First-principles data

monoclinic Co₄GeNi₄Si₃ (space group Pm, monoclinic) was studied in DFT-PBEsol, where its unit cell volume equals 127.8 Å³ and its number of formula units Z equals 1.
Within r2SCAN+D4, monoclinic Cl₄Si (space group P2₁/c, monoclinic) is found to have a unit cell volume of 566.8 Å³, a number of formula units Z of 4 and a volume per atom of 28.34 Å³.
Cs2Li2P2S6 (space group C2/m) was studied in r2SCAN+rVV10, where its unit cell volume equals 644.9 Å³ and its number of atoms in the cell equals 24.
Within r2SCAN+rVV10, trigonal AsInTe₂Zn₂ (space group P3m1, trigonal) is found to have a unit cell volume (6 atoms) of 169.0 Å³.